r²SCAN+rVV10 (on a learned potential's structures, which DFT didn't relax again where its forces were small, with any size correction from that potential's own relaxations) run on SrI2 [Pnma], ion: I, by: vacancy, directions: 1 finished: migration energy for vacancy-mediated I diffusion along the most favorable pathway = 0.28 eV